Simulation summary

Calculations on Cu₂O₈Ti₃ (No. 12) with r²SCAN yield an isochoric heat capacity (50 K) of 32 J/(mol K), an isochoric heat capacity (100 K) of 91 J/(mol K), an isochoric heat capacity (200 K) of 190 J/(mol K), an isochoric heat capacity (298 K) of 246 J/(mol K), an isochoric heat capacity (600 K) of 300 J/(mol K) and an isochoric heat capacity (1000 K) of 315 J/(mol K).
With r²SCAN, we obtain for Cu₃LaS₃ (No. 162) an isochoric heat capacity (50 K) of 58.8 J/(mol K), an isochoric heat capacity (100 K) of 111.3 J/(mol K), an isochoric heat capacity (200 K) of 151.9 J/(mol K), an isochoric heat capacity (298 K) of 163.1 J/(mol K), an isochoric heat capacity (600 K) of 171.5 J/(mol K) and an isochoric heat capacity (1000 K) of 173.6 J/(mol K).
Calculations on Rb4K2Fe2O5 (C2/m) with r2SCAN+U yield an isochoric heat capacity (50 K) of 118 J/(mol K), an isochoric heat capacity (100 K) of 205 J/(mol K), an isochoric heat capacity (200 K) of 268 J/(mol K), an isochoric heat capacity (298 K) of 291 J/(mol K), an isochoric heat capacity (600 K) of 315 J/(mol K) and an isochoric heat capacity (1000 K) of 321 J/(mol K).
With r²SCAN, we obtain for GeSc₄Te₃ (No. 65) an isochoric heat capacity (50 K) of 67.2 J/(mol K), an isochoric heat capacity (100 K) of 136.8 J/(mol K), an isochoric heat capacity (200 K) of 179.2 J/(mol K), an isochoric heat capacity (298 K) of 190.4 J/(mol K), an isochoric heat capacity (600 K) of 196.8 J/(mol K) and an isochoric heat capacity (1000 K) of 198.4 J/(mol K).
Calculations on Sn4SeS5 (C2/m) with r2SCAN+rVV10 yield an isochoric heat capacity (50 K) of 86 J/(mol K), an isochoric heat capacity (100 K) of 166 J/(mol K), an isochoric heat capacity (200 K) of 221 J/(mol K), an isochoric heat capacity (298 K) of 236 J/(mol K), an isochoric heat capacity (600 K) of 246 J/(mol K) and an isochoric heat capacity (1000 K) of 248 J/(mol K).
With r2SCAN+rVV10, we obtain for AgAlSeTe (No. 24) an isochoric heat capacity (50 K) of 41.6 J/(mol K), an isochoric heat capacity (100 K) of 66.8 J/(mol K), an isochoric heat capacity (200 K) of 86.8 J/(mol K), an isochoric heat capacity (298 K) of 93.2 J/(mol K), an isochoric heat capacity (600 K) of 98.0 J/(mol K) and an isochoric heat capacity (1000 K) of 99.2 J/(mol K).
With r²SCAN, we obtain for N₄O₃Si₃Y₂ (No. 113) an isochoric heat capacity (50 K) of 22 J/(mol K), an isochoric heat capacity (100 K) of 70 J/(mol K), an isochoric heat capacity (200 K) of 143 J/(mol K), an isochoric heat capacity (298 K) of 192 J/(mol K), an isochoric heat capacity (600 K) of 259 J/(mol K) and an isochoric heat capacity (1000 K) of 283 J/(mol K).
With r2SCAN+rVV10, we obtain for ordered AgTe₀.₅S₀.₅ (No. 36) an isochoric heat capacity (50 K) of 25.2 J/(mol K), an isochoric heat capacity (100 K) of 38.0 J/(mol K), an isochoric heat capacity (200 K) of 46.0 J/(mol K), an isochoric heat capacity (298 K) of 48.0 J/(mol K), an isochoric heat capacity (600 K) of 49.4 J/(mol K) and an isochoric heat capacity (1000 K) of 49.8 J/(mol K).